DFT results

ReFeIr2 [P4/mmm] was studied in r2SCAN, where its ΔEf equals -0.2 eV/atom.

Within r2SCAN, Li2SnP6O18 [P1] is found to have a principal component of the electric field gradient at the tin site of -4.68 ×10²¹ V/m² and an electric field gradient asymmetry η at the tin nucleus of 0.07.

Within r2SCAN, cubic Laves phase YCo2 [Fd-3m] is found to have a L* value of 81, an a* coordinate in CIELAB color space of -6, a colour coordinate b* of 5 and a C*ab of 7.

Within HSE06, Y2PdAu8 [Immm] is found to have a computed bandgap of 0.0 eV.